Simulation summary

Calculations on Ga$_5$Al$_2$As$_3$Sb$_4$ in R3m, #160 with DFT-r2SCAN yield a volume of the conventional unit cell (hexagonal axes, 42 atoms) of 1105 Å³ and a volume per atom of 26.31 Å³.
Calculations on ScRhV$_2$O$_8$ in C2/m, #12 with DFT-r2SCAN yield a volume of the conventional unit cell (24 atoms) of 298.1 Å³.
Calculations on SrMn$_3$InAl$_7$Te$_{16}$ in P1, #1 with DFT-HSE06 yield a volume of the conventional unit cell of 944.2 Å³ and a number of atoms in the cell of 28.
With DFT (LDA), we obtain for MgIn$_2$Se$_2$Te$_2$ in P1, #1 a volume of the conventional unit cell of 212.5 Å³ and a number of atoms in the cell of 7.
With DFT-r2SCAN, we obtain for In$_5$Al$_2$As$_5$Bi$_2$ in R3m, #160 a volume of the conventional unit cell (hexagonal axes, 42 atoms) of 1237 Å³.
With EAM (force field), we obtain for Al (aluminum) a volume of the conventional unit cell (4 atoms) of 66.43 Å³.
With rev-vdW-DF2, we obtain for VN$_2$S$_6$ in R3, #146 a volume of the conventional unit cell (hexagonal axes, 27 atoms) of 440.1 Å³ and a volume per atom of 16.30 Å³.
With DFT-r2SCAN, we obtain for TaAsS2 in P-3m1 a volume of the conventional unit cell of 173.7 Å³, a number of formula units Z of 2 and a volume per atom of 21.71 Å³.